Simulation summary

GaPO<sub>4</sub> (P2<sub>1</sub>)
functional: r²SCAN
elastic constant C<sub>46</sub>: -5.8 GPa

double perovskite Sr<sub>2</sub>FeNbO<sub>6</sub> (I4/m)
functional: r2SCAN+U
hole eff. mass (ab plane): 2.2 m₀
hole eff. mass (c direction): 4.4 m₀

scandium tantalum germanide Sc<sub>2</sub>Ta<sub>3</sub>Ge<sub>4</sub> (Pnma)
functional: r²SCAN
ΔH<sub>f</sub>: -0.69 eV/atom

Sn4CdSeTe4 (R3m)
functional: GGA-PBEsol
remark: doubtful: differences from other cells or methods may come from unequal k-meshes, smearings or other settings
lowest optical-branch frequency at the BZ center (negative for an imaginary mode): 39.43 cm⁻¹

Ca<sub>4</sub>Bi<sub>4</sub>O<sub>8</sub>ICl<sub>3</sub> (Cm)
functional: HSE06
ΔH<sub>f</sub>: -2.01 eV/atom

HgBeTe2 (Pmc21)
functional: r2SCAN+rVV10
elastic constant C<sub>44</sub>: 20.1 GPa
elastic constant C<sub>55</sub>: 19.5 GPa
elastic constant C<sub>66</sub>: 20.5 GPa

titanium tin oxide TiSn<sub>4</sub>O<sub>10</sub> (P-1), Ag<sub>i</sub> defect
functional: the study of a defect (r2SCAN, against HSE06's band edges)
defect formation enthalpy at mid-gap E<sub>F</sub> under the growth conditions most favourable to the defect: 3.30 eV
interstitial incorporation energy of silver from its elemental phase, with the Fermi level at the centre of the band gap: 3.30 eV

Ag-Au-Cd compound AgAuCd<sub>2</sub> (Fm-3m)
functional: r²SCAN
incompressibility: 99 GPa

Ag2HgGeTe2Se2 (C2)
functional: r²SCAN
density ρ: 6.36 g/cm³
signed distance to the hull of all other phases (positive above): 25 meV per atom
atomization energy per atom: 2.64 eV/atom

La-Sc-Fe compound LaSc<sub>2</sub>Fe<sub>9</sub> (R-3m)
functional: r²SCAN
number of electrons in occupied 5d states per La atom: 2.8
occupied La 5d band centre relative to E<sub>F</sub>: -2.43 eV
number of electrons in occupied 4f states per La atom: 0.2
occupied La 4f band centre relative to E<sub>F</sub>: -1.50 eV
number of electrons in occupied 3d states per Sc atom: 1.9
occupied Sc 3d band centre relative to E<sub>F</sub>: -1.47 eV

barium magnesium fluoride BaMgF<sub>4</sub> (Cmcm)
functional: r2SCAN shifted to the HSE06 gap
direct absorption onset at α = 1 μm⁻¹: 9.47 eV
computed absorption onset energy minus bandgap: 0.06 eV
direct absorption onset at α = 10 μm⁻¹: 10.14 eV
absorption coefficient at 589 nm from direct transitions: 0.00 per μm
maximum theoretical PV efficiency for a 0.5-micrometer-thick absorber (direct absorption only): 0.0 %

strontium calcium vanadium oxide SrCa<sub>2</sub>V<sub>2</sub>O<sub>8</sub> (R-3m)
functional: r2SCAN + SOC
hole-band spin splitting: 0.00 meV
valence-band spin-splitting strength α<sub>v</sub>: 0.00 eV Å
conduction-electron spin splitting: 0.00 meV
CB spin-splitting coefficient α: 0.00 eV Å

NbCuGe (I4/mmm)
functional: r²SCAN
absorptive part of the interband relative permittivity at 0.5 eV: 41
absorptive part of the interband relative permittivity at 0.75 eV: 53
absorptive part of the interband relative permittivity at 1 eV: 41
absorptive part of the interband relative permittivity at 1.25 eV: 29
absorptive part of the interband relative permittivity at 1.5 eV: 25
absorptive part of the interband relative permittivity at 2 eV: 20

Zn(N<sub>3</sub>)<sub>2</sub> (P2<sub>1</sub>/c)
functional: DD-r2SCANH with spin-orbit coupling
excess of the smallest direct bandgap over the fundamental bandgap at the DD-r2SCANH level: 0.39 eV

TaWSe<sub>2</sub>Te<sub>2</sub> (P3m1), neutral Se<sub>Te</sub> defect (site 4 of 4), 36-atom supercell, referenced to the pure elements
functional: rVV10
E<sub>form</sub>: -0.68 eV

tin titanium oxide SnTi<sub>2</sub>O (Cmmm)
functional: r²SCAN
ΔH<sub>f</sub>: -1.28 eV/atom

Rb-K-Au-Bi compound Rb<sub>2</sub>KAu<sub>3</sub>Bi<sub>2</sub> (R-3m)
functional: GGA-PBEsol
mean atomic volume: 32.2 Å^3/atom

cesium thallium fluoride Cs<sub>3</sub>TlF<sub>4</sub> (R3m), +1% (0001) biaxial strain
functional: HSE06
lowest optical-branch frequency at the BZ center (negative for an imaginary mode): 37.18 cm⁻¹

Ti2Ni2PtCuAl2 (P-4m2)
functional: r²SCAN
shortest Cu–Al distance: 2.57 Å
shortest Ni–Al distance: 2.57 Å
shortest Ti–Ni distance: 2.57 Å
shortest Ti–Pt distance: 2.62 Å

Sc-Cr-Rh-Al compound ScCrRh<sub>4</sub>Al<sub>2</sub> (P4/mmm)
functional: r²SCAN
elastic constant C<sub>11</sub>: 324 GPa
elastic constant C<sub>12</sub>: 106 GPa
elastic constant C<sub>13</sub>: 142 GPa
elastic constant C<sub>33</sub>: 290 GPa
elastic constant C<sub>44</sub>: 101 GPa
elastic constant C<sub>66</sub>: 76.8 GPa

Nb-Ir-Cu-Al compound NbIrCuAl<sub>5</sub> (P3m1)
functional: PET-OMat-S (machine-learned potential)
remark: without LO-TO splitting
highest phonon wavenumber at q = 0 (without LO–TO splitting): 401 cm⁻¹

Tl2MgBr2Cl2 (I4/mmm)
functional: HSE06
computed bandgap energy: 4.46 eV

Ba<sub>3</sub>(AsO<sub>4</sub>)<sub>2</sub> (R-3m), Cl<sub>O</sub> defect, Wyck. 6c, x/a = 0, y/b = 0, z/c = 0.33
functional: r2SCAN with HSE06 band edges
remark: further charges may be stable
transition level (1−/1+) above E<sub>v</sub>: 3.60 eV
transition level (1−/1+) below E<sub>c</sub>: 2.68 eV

C14H8O4 (P21/c)
functional: r2SCAN+rVV10
⟨V<sub>Bader</sub>⟩(C): 9.7 Å³
⟨V<sub>Bader</sub>⟩(H): 5.0 Å³
⟨V<sub>Bader</sub>⟩(O): 15.7 Å³

hexagonal Sb<sub>2</sub>Te (P-3m1), +1.5% (10-10) biaxial strain
functional: OFR2
near-Fermi-level density of states (DOS, window half-width ≈ 0.2 eV): 0.070 states/eV per atom

bismuth ruthenium oxide BiRuO<sub>4</sub> (P2<sub>1</sub>/c)
functional: r2SCAN shifted to the HSE06 gap
computed absorption onset energy minus bandgap: 0.08 eV
direct absorption onset at α = 10 μm⁻¹: 1.57 eV
absorption coefficient at 589 nm from direct transitions: 53 per μm
maximum theoretical PV efficiency for a 0.5-micrometer-thick absorber (direct absorption only): 30.1 %

Zr4V8W4CN7 (Fmm2)
functional: MACE-MPA-0 (machine-learned potential)
VRH shear modulus G: 100.7 GPa
VRH-averaged elastic modulus E: 266.2 GPa
maximum zone-centre vibrational frequency of the computational cell: 592.6 cm⁻¹
ΔE<sub>mix</sub> vs. Pmma ZrV<sub>2</sub>WN<sub>2</sub> and Pmma ZrV<sub>2</sub>WC<sub>2</sub>: 7.400 meV per atom
ν<sub>VRH</sub>: 0.322
longitudinal sound speed in the polycrystalline material: 6.428 km/s

intermetallic HoNi4Zn8 (I4/mmm)
functional: r²SCAN
mean atomic volume: 13.6 Å^3/atom

silver cadmium indium sulfide AgCdInS<sub>3</sub> (Cm)
functional: AMSET without the carriers' screening of phonons (r2SCAN's bands fitted to HSE06's, with spin-orbit coupling)
hole mobility at 600 K (AMSET): 8 cm² V⁻¹ s⁻¹
maximum p-type power factor at 600 K from AMSET: 6.9 μW/(cm K²)
thermoelectric power from AMSET for 10¹⁹ holes/cm³ at 600 K: 441 μV K⁻¹
peak p-type ZT at 600 K with an assumed lattice thermal conductivity: 0.35
second-best-axis μ<sub>p</sub> at 600 K computed with AMSET: 4 cm² V⁻¹ s⁻¹
intrinsic hole–polar-phonon scattering rate at 600 K: 206.9 per ps

Pd7Ag (Fm-3m)
functional: r²SCAN
average partial charge on palladium by Bader partitioning: -0.02 e
average partial charge on silver by Bader partitioning: 0.17 e

WMo2S2Se2Te2 (P3m1), -2% biaxial strain in the (0001) plane
functional: rVV10
ΔE vs. the undeformed cell: 11.69 meV per atom
average of the two in-plane principal stresses (tension taken as positive): -4.167 GPa

1T-HfSe2 (P-3m1)
functional: r²SCAN
Fröhlich effective mass for holes: 0.65 m₀
m<sub>e</sub>* (Fröhlich model): 0.66 m₀